Computed values

| Formula | Symmetry | Case | Theory | Result |
|---|---|---|---|---|
| tetragonal TaP(001) on a cubic Al(100) substrate, fit 4 | - | - | r2SCAN+rVV10 | closest atomic contact across the interface 2.63 Å |
| monoclinic CsSc(CO₃)₂ | C2/c, No. 15 | - | DFT-r2SCAN | electron effective mass for density of states calculations 1.2 m₀; effective density of states in the conduction band at room temperature 3.2e+19 cm^-3; energy of the next conduction band above the lowest one 0.17 eV; valence-band hole effective mass 4.9 m₀; DOS effective mass m*_DOS (holes) 7.4 m₀; hole effective density of states (Nv) at room temperature 5e+20 cm^-3 |
| monoclinic CaSeO₄·2H₂O | C2/c, No. 15 | - | DFT-r2SCAN | r²SCAN bandgap excluding SOC 5.02 eV |
| orthorhombic YNi₄Si | Cmmm, No. 65 | (130)-oriented surface, nonmagnetic calculation | DFT-r2SCAN | E_surf 2.09 J m⁻² |